Q: What does WC give for FeCo2AlC (P4/mmm) (remark: doubtful: it includes the strain energy of another functional's geometry)?
A: The energy of formation is -0.23 eV per atom.

Q: What does r²SCAN give for Al3NiSiN5 (P2_1, no. 4)?
A: The energy of formation is -1.22 eV per atom.